| Compound | Symmetry | Theory | Result |
|---|---|---|---|
| 6H-Ba4Ta2O9 | P63/m | r2SCAN+D3(BJ)-ATM | unit-cell volume (30 atoms) 527.1 Å³; volume per atom 17.57 Å³ |
| TlBeSbCl6 | P3 | r2SCAN+rVV10 | cell volume V (9 atoms) 246.9 Å³ |
| Mg4Te3S | Cm | HSE06 | unit cell volume 489.8 Å³; number of formula units Z 2 |
| Rb3BAs2 | C2/c | MS0 | cell volume (24 atoms) 857.5 Å³ |
| TiMo | P21/m | PET-OMAD-S (machine-learned potential) | unit cell volume (4 atoms) 61.82 Å³; volume per atom 15.45 Å³ |
| Ba3Yb2O5Te | P4/mmm | r²SCAN | unit cell volume (Z = 1) 225.8 Å³ |
| InAl2 | C2/m | vdW-DF-cx | unit cell volume (6 atoms) 118.3 Å³; volume per atom 19.71 Å³ |
| HfIrSiTe6 | P312 | r2SCAN+rVV10 | unit cell volume 255.0 Å³; number of formula units Z 1 |